- Cu (001)–SnO$_2$ (110) interface: r2SCAN+rVV10 (remark: this method failed a lab check: a work of adhesion's change between two substrates) work of separation 1.78 J/m², work of adhesion (at most twice the metal's surface energy) 1.78 J/m², contact angle 97 degrees
- Ir2GeSb (space group Pmc21): r2SCAN permittivity at 633 nm (ε1) 16, permittivity at 633 nm (ε2) 18
- CrB-type SrSi (space group Cmcm), neutral Sr vacancy, Sr-rich: r2SCAN formation energy 1.98 eV
- cubic SrPd$_2$ (110) grown on monoclinic Nb$_2$Se (100): r2SCAN+rVV10 work of separation 2.00 J/m², shortest distance across 2.43 Å, contact potential -0.180 eV
- Cs4Ce3USe8 (space group R-3m): r2SCAN+rVV10 other spins edge below the valence band top 2.09 eV, other spins edge above the conduction band bottom 0.21 eV
- MgZn2F6 (space group P42/mnm), at 300 K: r2SCAN frequency below which heat is carried (50%) 75 cm-1, frequency below which heat is carried (90%) 199 cm-1
- C26H32F2S2 (space group P-1): r2SCAN+rVV10 nearest neighbours (C–H) 1.08 Å, nearest neighbours (C–F) 1.35 Å, nearest neighbours (C–C) 1.37 Å, nearest neighbours (C–S) 1.71 Å
- Ba$_3$MnGe$_2$O$_8$ (space group P$\bar{3}$m1): r2SCAN+U hole mass (in the ab plane) 2.2 m_e
- AgBiMo$_2$O$_8$ (space group I$\bar{4}$): r2SCAN nearest neighbours (Mo–O) 1.78 Å, nearest neighbours (Bi–O) 2.45 Å, nearest neighbours (Ag–O) 2.51 Å
- RbMo3Se3 (space group P63/m): r2SCAN states at the Fermi level per eV per atom of its element (Mo 4d) 0.020, states at the Fermi level per eV per atom of its element (Se 4p) 0.003
- UFeGeN (space group P4/nmm): r2SCAN interband ε2 (3 eV) 14, interband ε2 (5 eV) 7.4
- Y$_2$Sc$_2$Se$_3$S (space group Pm): r2SCAN shortest distance from Y to its first shell of neighbours 2.749 Å, longest distance from Y to its first shell of neighbours 2.969 Å
- CsCoMnCl6 (space group C2): r2SCAN+U+rVV10 quadrupole coupling size (Co) 87.0 MHz, highest NQR line (Co) 18.5 MHz, field gradient Vzz (Mn) 4.91 ×10²¹ V/m², field gradient's asymmetry (Mn) 0.04, quadrupole coupling size (Mn) 39.2 MHz, highest NQR line (Mn) 11.8 MHz
- CaAg$_4$Ga$_2$ (space group R$\bar{3}$m): r2SCAN width of hyperbolic range 0.00 eV, mean interband ε2 from 800 to 2500 nm 48
- Pb$_2$GaNbO$_6$ (space group P4/mmm): PBEsol hole mass (harmonic mean over directions) 0.461 m_e, shear modulus (Hill average) 92.37 GPa, Young's modulus (Hill average) 236.4 GPa, elastic constant C11 326.8 GPa, elastic constant C12 111.7 GPa
- K2CdSi (space group Cmcm): MVS calculated band gap 0.37 eV